[r2SCAN with HSE06 band edges] MgMoN2 (P63/mmc), N on the Mo site (NMo), in the growth that favours it most: formation energy with Fermi level at valence band top (charge 0) = 8.80 eV, formation energy with Fermi level at valence band top (charge -1) = 8.86 eV, formation energy with Fermi level at valence band top (charge -2) = 9.81 eV, formation energy with Fermi level at valence band top (charge -3) = 11.06 eV
[HSE06 + SOC] ordered GaSb0.75As0.25 (P-43m): undoped Seebeck coefficient (300 K) = -142 μV/K, undoped Seebeck coefficient (600 K) = -73 μV/K, undoped Seebeck coefficient (900 K) = -50 μV/K
[r2SCAN+rVV10] Nd3AgSiSe7 (P63) (remark: 4f levels left out): energy above hull = 0.0 meV/atom, density = 6.28 g/cm³
[SevenNet-0 (machine-learned potential)] Tl3TeO3F3 (R3) (remark: doubtful: it relaxed to a cell whose proportions differ from the given one's by over 8%): volume = 20 Å³/atom
[r2SCAN] Be2Sn2AsP3 (C2): gap slope with pressure = -23.7 meV/GPa, calculated gap slope with log volume = 1.81 eV, calculated least direct gap slope with log volume = 2.14 eV, hydrostatic bulk modulus = 76.2 GPa
[r2SCAN+rVV10] CoGa3(001) on top of PbZrO3(001) (remark: this method failed a lab check: work of separation): work of separation = 1.48 J/m²
[HSE06] Ca3MoO6 (P21/c): magnetic moment = 0.0 μB/atom
[DD-RSH-CAM] Mg2GeO4 (Pnma), interstitial H: transition level above valence band (+1/-1) = 5.90 eV, transition level below conduction band (+1/-1) = 1.72 eV
[r2SCAN] HfFeRhSn (F-43m): unscreened plasma energy of free electrons = 2.87 eV, lowest plasmon = 15.43 eV, sunlight absorbed by an opaque piece = 52 %, daylight through a 10 nm film = 32 %, mean interband ε2 from 800 to 2500 nm = 28
[r2SCAN] (0 1 0) LiAg3Ru2O6 surface (C2/m), 8.9 Å film: work function = 4.9 eV
[r2SCAN+U] ZnCrO(PO4) (C2/c): gap slope with pressure = 26.8 meV/GPa, calculated gap slope with log volume = -3.64 eV, calculated least direct gap slope with log volume = -3.69 eV, log moment slope with log volume = 0.17, hydrostatic bulk modulus = 136 GPa
[r2SCAN] ThCoGa (P-62m): electrons per atom (filled shells, Ga 4s) = 1.1, band centre from the Fermi level (filled shells, Ga 4s) = -6.42 eV, electrons per atom (filled shells, Ga 4p) = 2.1, band centre from the Fermi level (filled shells, Ga 4p) = -2.55 eV